First-principles data

Calculations on TiV6Mo3 [P21/m] with r2SCAN yield a unit-cell volume (Z = 2) of 286.2 Å³ and a volume per atom of 14.31 Å³.